Computed values

We ran DFT-r2SCAN on La2FeZnO6 in R-3, No. 148 and found that its near-Fermi-level density of states (DOS, window half-width ≈ 0.2 eV) is 0.144 states/eV per atom, its DOS spin polarization near EF is 100 % and its maximum site-projected spin moment is 3.443 Bohr magnetons.

We ran DFT-r2SCAN on ScMgSn in I4/mmm, No. 139 and found that its stiffness matrix element C11 is 113 GPa, its stiffness matrix element C12 is 54.6 GPa, its stiffness matrix element C13 is 26.9 GPa, its stiffness matrix element C33 is 143 GPa, its stiffness matrix element C44 is 30.2 GPa and its stiffness matrix element C66 is 65.4 GPa.

When KAgReBr5Cl in P1, No. 1 is calculated with DFT-PBEsol, the maximum site-projected spin moment is 2.082 Bohr magnetons and the KAgReCl6–KAgReBr6 mixing energy (P312 endmembers as reference) is -1.528 meV atom⁻¹.

We ran DD-RSH-CAM on MgSiO3 in R32, No. 155 (at a pressure of 2 GPa) and found that its computed energy gap is 9.41 eV. As measured, MgSiO3 (enstatite, Pbca) at ambient pressure has a band gap of 8.8 eV (300 K, normal-incidence specular reflectance).

We ran r2SCAN with HSE06 band edges on N on O's site in LaY3O6 in C2 (site 4c at 0.16 0.41 0.02, in the growth that favours it most) (remark: further charges may be stable) and found that its ΔHf (EF = E_VBM + Eg/2) is 1.70 eV.

When hexagonal ZrB2 (10-11) grown on cubic ZrOS (110) is calculated with r2SCAN+rVV10 (remark: this method failed a lab check: work of separation), the work of separation (WoS) is 1.70 J/m².

We ran DFT-r2SCAN on LaNi4P12 in Im-3, No. 204 and found that its bulk modulus B is 126 GPa.

We ran r2SCAN+rVV10 on Nb3SbTe3 in P63/m and found that its bulk modulus B is 72 GPa.